Crystal & Symmetry & System & Functional & Remark & Result \\
\hline
wurtzite zinc oxide & - & oxygen-site vacancy complexed with an interstitial hydrogen atom (V_O–H_i) & HSE & - & binding energy (positive if they attract) (Fermi level at the valence band's top) -0.66 eV \\
SnNi3Mg2 & R-3m, #166 & - & r²SCAN & - & reflectance (450 nm) 49 %; reflectance (550 nm) 50 %; reflectance (633 nm) 59 %; reflectance (650 nm) 60 % \\
Y3Zr4Rh6B8 & P6/mmm & - & r²SCAN & - & magnetic moment 0.00 μB/atom \\
ZnRuY & Imma, #74 & - & r²SCAN & - & colour CIELAB (L*) 81; colour CIELAB (a*) 1; colour CIELAB (b*) 4; colour CIELAB (C*) 4 \\
ZrCaSb2 (100) & Fd-3m, #227 & - & r²SCAN & - & surface energy 0.50 J/m2 \\
chalcopyrite copper aluminum disulfide & - & - & r2SCANh & - & formation energy -1.02 eV/atom \\
lithium hexafluorosilicate & P321, #150 & - & r²SCAN & - & strongest Raman line 662 cm-1; strongest Raman line percent of area 62; strongest Raman line efficiency 14 ×10⁻⁹ per cm per sr; total Raman efficiency 22 ×10⁻⁹ per cm per sr; mean electronic permittivity 1.93 \\
RhGa3 & P42/mnm & - & r2SCAN with spin–orbit coupling & The undoped crystal's own electrons and holes change the coefficient by 10 μV/K or more up to 10²¹ per cm³ at 300 K, up to 10²¹ at 600 K and up to 10²¹ at 900 K, and the second set's often at heavier doping and lower temperature too. Those values, of which some even have their sign reversed, hang on the overlap, and on giving electrons and holes the same relaxation time. HSE06 gives these bands no gap & undoped Seebeck coefficient with scattering by density of states (300 K) -31 μV/K; undoped Seebeck coefficient with scattering by density of states (600 K) -41 μV/K; undoped Seebeck coefficient with scattering by density of states (900 K) -44 μV/K \\
Ga2CuAsSe2 & I-4m2, #119 & - & r2SCAN+rVV10 & - & lattice thermal conductivity along a at 300 K by the Boltzmann equation in r2SCAN 11.76 W/(m K); lattice thermal conductivity along b at 300 K by the Boltzmann equation in r2SCAN 11.76 W/(m K); lattice thermal conductivity along c at 300 K by the Boltzmann equation in r2SCAN 8.14 W/(m K); free path beyond which half of the heat is carried at 300 K by the Boltzmann equation in r2SCAN 130.3 nm; mean lattice thermal conductivity with one isotope of each element at 300 K by the Boltzmann equation in r2SCAN 10.70 W/(m K); share of the heat-carrying phonons' scattering that is by four-phonon collisions at 300 K by the Boltzmann equation in r2SCAN 14.0 % \\
SrNiBN & P4/nmm & - & r²SCAN & - & density 5.40 g/cm³; energy above competing phases 29 meV/atom; cohesive energy 5.19 eV/atom; states at Fermi level 0.08 per eV per atom \\
Ga4Au3CuLa2 & P-4m2, #115 & - & r²SCAN & - & absorption of a small sphere in water (400 to 700 nm) 23 μm²/μm³; absorption of a small sphere in water (700 to 1350 nm) 5.8 μm²/μm³ \\
PbMnO4B & Pnma, #62 & at 600 K & r2SCAN+U & - & cubic forces at classical thermal displacements percent of harmonic 19; four phonon percent of heat carrying phonons scattering 15; tunnelling percent of conductivity 32 \\
Ba2CuZnSn2 & P-6m2 & - & LDA+SOC & - & calculated band gap 0.00 eV \\
Co8FeZr3 & R3m, #160 & - & r²SCAN & - & states at the Fermi level per eV per atom of its element (Zr 4d) 0.54; states at the Fermi level per eV per atom of its element (Fe 3d) 0.47; states at the Fermi level per eV per atom of its element (Co 3d) 0.59 \\
Re2Pr & P6_3/mmc, #194 & - & r²SCAN & - & interband ε2 (3 eV) 19; interband ε2 (5 eV) 11 \\
Ni5Fe2Mo & I4/mmm, #139 & - & r²SCAN & doubtful & formation energy 0.07 eV/atom \\